With r²SCAN, we obtain for Al3BC3 [P63cm] a volume of the conventional unit cell of 477.1 Å³ and a number of formula units Z of 6.

Calculations on CsRb2TlCl6 [R3] with WC yield a volume of the conventional unit cell (hexagonal axes) of 1048 Å³ and a number of formula units Z of 3.

Calculations on WC-type VN [P-6m2] with r²SCAN yield a volume of the conventional unit cell of 16.96 Å³, a number of atoms in the cell of 2 and a volume per atom of 8.480 Å³.

Calculations on HgGaTeSeI [Cm] with r²SCAN+rVV10 yield a volume of the conventional unit cell of 317.4 Å³ and a number of atoms in the cell of 10.

Calculations on Cd6PtAg [Amm2] with r²SCAN yield a volume of the conventional unit cell of 328.4 Å³ and a number of atoms in the cell of 16.

With GGA-PBEsol, we obtain for Ti2Cr2Al7Ga5 [I-42m] a volume of the conventional unit cell of 472.7 Å³ and a number of formula units Z of 2.

With LDA, we obtain for LiInRuH6 [P312] a volume of the conventional unit cell (9 atoms) of 84.92 Å³.

Calculations on SrZn2P2 [P-3m1] with r²SCAN yield a volume of the conventional unit cell of 102.4 Å³ and a number of atoms in the cell of 5.

With HISS, we obtain for In3AlP3Sb [R3m] a volume of the conventional unit cell (hexagonal axes) of 622.1 Å³ and a number of formula units Z of 3.

With r²SCAN, we obtain for Pb2Sn4TeSSe4 [Cmmm] a volume of the conventional unit cell (24 atoms) of 686.8 Å³ and a volume per atom of 28.62 Å³.

With r²SCAN+U, we obtain for Cr2F5 [C2/c] a volume of the conventional unit cell (28 atoms) of 358.4 Å³.

Calculations on Mg3Be3Zn2S8 [C2/m] with r²SCAN yield a volume of the conventional unit cell (Z = 2) of 548.0 Å³.

With r²SCAN, we obtain for Na2LiCdCl5 [Cmc21] a volume of the conventional unit cell of 822.6 Å³ and a number of atoms in the cell of 36.

Calculations on Cs6AlSb3 [P21/m] with PET-OMat-S (machine-learned potential) yield a volume of the conventional unit cell of 936.9 Å³ and a number of formula units Z of 2.

With r²SCAN, we obtain for Mn2GeS4 [Pnma] a volume of the conventional unit cell (28 atoms) of 566.7 Å³ and a volume per atom of 20.24 Å³.

With r²SCAN, we obtain for zinc-blende aluminium phosphide a volume of the conventional unit cell of 164.5 Å³ and a number of formula units Z of 4.

Calculations on PtPd [Fd-3m] with PET-MAD-S 1.6 (machine-learned potential) yield a volume of the conventional unit cell (32 atoms) of 483.6 Å³.

With PET-OMat-S (machine-learned potential), we obtain for CrRu2ZnCd [Pmmn] a volume of the conventional unit cell of 304.7 Å³ and a number of formula units Z of 4.

Calculations on TiWRu6 [P4/mmm] with GGA-PBEsol yield a volume of the conventional unit cell (Z = 1) of 110.9 Å³.

Calculations on Ba3Ge4Ta6O26 [P-62m] with r²SCAN yield a volume of the conventional unit cell (Z = 1) of 566.7 Å³.

Calculations on ZnHOF [Cm] with SevenNet-0+D3(BJ) (machine-learned potential) yield a volume of the conventional unit cell of 82.55 Å³ and a number of atoms in the cell of 8.

With r²SCAN, we obtain for CoNi9Cu2 [P4/mmm] a volume of the conventional unit cell of 127.8 Å³ and a number of formula units Z of 1.

Calculations on kotulskite (palladium monotelluride) with r²SCAN+SOC yield a volume of the conventional unit cell (4 atoms) of 87.02 Å³.

With GGA-PBEsol, we obtain for ScCuCdAl [F-43m] a volume of the conventional unit cell (Z = 4) of 269.6 Å³ and a volume per atom of 16.85 Å³.